We ran r²SCAN with HSE06 band edges on a Sm atom occupying a Ba lattice site in Ba3HfF10 (Cmcm) (Wyckoff 4c, x = 0, y = 0.11, z = 0.25) (remark: further charges may be stable) and found that its unpaired electron count excluding 4f shells at charge +1 is 0.00, its unpaired electron count excluding 4f shells at charge 0 is 1, its unpaired electron count excluding 4f shells at charge -2 is 1 and its unpaired electron count excluding 4f shells at charge -3 is 0.00.
We ran r²SCAN with HSE06 band edges on a Pr atom occupying a Na lattice site in NaYRuH6 (F-43m) (remark: further charges may be stable) and found that its unpaired electron count excluding 4f shells at charge +2 is 0.00 and its unpaired electron count excluding 4f shells at charge +1 is 1.
When a Ho atom occupying a Mg lattice site in MgSn(BO3)2 (R-3) is calculated with r²SCAN with HSE06 band edges, the unpaired electron count excluding 4f shells at charge +1 is 0.00, the unpaired electron count excluding 4f shells at charge 0 is 1 and the unpaired electron count excluding 4f shells at charge -1 is 0.00.
We ran r²SCAN with HSE06 band edges on Dy on La's site in La2SiO5 (P21/c) (site 4e at 0.01 0.12 0.23) (remark: further charges may be stable) and found that its unpaired electron count excluding 4f shells at charge +2 is 0.00, its unpaired electron count excluding 4f shells at charge +1 is 1, its unpaired electron count excluding 4f shells at charge 0 is 0.00 and its unpaired electron count excluding 4f shells at charge -1 is 1.